Calculated properties

## KSrBi intermetallic [F-43m, no. 216]
PBE results
conventional cell volume: 548.3 Å³
number of formula units Z: 4
volume per atom: 45.69 Å³

## Cu2Sn intermetallic [Fd-3m, no. 227]
r2SCAN results
volume of the conventional unit cell (Z = 8): 368.4 Å³
volume per atom: 15.35 Å³

## magnesium titanium oxide MgTi4O9 [P-1, no. 2]
HSE06 results
volume of the unit cell (28 atoms): 289.5 Å³

## TiCu7Al5 intermetallic [Imm2, no. 44]
r2SCAN results
unit cell volume (Z = 2): 344.8 Å³
volume per atom: 13.26 Å³

## orthorhombic palladium monogermanide
HSE06+D3 results
unit-cell volume (Z = 4): 122.2 Å³

## lanthanum lutetium tantalum oxide LaLuTa2O8 [P2, no. 3]
MACE-MPA-0 (machine-learned potential) results
unit cell volume: 159.2 Å³
number of atoms in the cell: 12

## indium(II) selenide [Pnnm, no. 58]
PET-MAD-S 1.6+D3(BJ) (machine-learned potential) results
unit cell volume: 212.2 Å³
number of formula units Z: 4

## gold lead phosphide Au2PbP2 [Cmcm, no. 63]
PET-OMat-S (machine-learned potential) results
unit cell volume (Z = 4): 433.5 Å³

## lanthanum indium selenide LaInSe2 [P2_1, no. 4]
HSE06 results
volume of the unit cell: 223.8 Å³
number of atoms in the cell: 8

## Ni2GaAl intermetallic [P-6m2, no. 187]
r2SCAN results
cell volume (12 atoms): 165.6 Å³
volume per atom: 13.80 Å³

## copper gallium antimonide Cu6GaSb [Pmm2, no. 25]
SevenNet-0 (machine-learned potential) results
volume of the unit cell (Z = 1): 109.8 Å³
volume per atom: 13.73 Å³

## In2NP [P3m1, no. 156]
PBE+D4 results
volume of the conventional unit cell (4 atoms): 82.25 Å³
volume per atom: 20.56 Å³

## lead indium oxide PbIn2O4 [Cc, no. 9]
MACE-MPA-0 (machine-learned potential) results
unit cell volume (Z = 4): 544.6 Å³

## IrRu7 [Fm-3m]
PBEsol results
unit cell volume (Z = 4): 430.4 Å³

## copper indium gallium oxide Cu4In3GaO8 [P2/m, no. 10]
MACE-MPA-0 (machine-learned potential) results
cell volume V (16 atoms): 217.9 Å³

## CaCo2Si4O12 [C2, no. 5]
r2SCAN+U results
unit cell volume: 425.2 Å³
number of atoms in the cell: 38

## RbSeS2 [P1, no. 1]
optB88-vdW results
volume of the conventional unit cell: 239.9 Å³
number of formula units Z: 2

## RhTe3 [Im-3]
r2SCAN+rVV10 results
unit cell volume (Z = 8): 876.5 Å³
volume per atom: 27.39 Å³

## Ba3SiN3 [Cmce, no. 64]
r2SCAN+rVV10 results
volume of the unit cell (Z = 8): 1431 Å³

## Ta [Im-3m]
EAM (force field) results
conventional cell volume: 36.02 Å³
number of atoms in the cell: 2

## V4GeSiC2 [P-6m2, no. 187]
r2SCAN results
unit cell volume (8 atoms): 91.68 Å³

## Fe2CoPd3Ni2 intermetallic [R3m, no. 160]
r2SCAN results
cell volume V (hexagonal axes): 307.3 Å³
number of formula units Z: 3

## Ca2In2Bi3 intermetallic [C2/m, no. 12]
PBEsol results
unit cell volume (Z = 2): 450.0 Å³
volume per atom: 32.15 Å³

## TiMoCN [P3m1]
PET-MAD-S 1.6 (machine-learned potential) results
unit cell volume (Z = 1): 39.45 Å³